compound; theory; theoretical Eg (direct) [eV]
matlockite-type ClFSr; PBE0@PBE; 8.125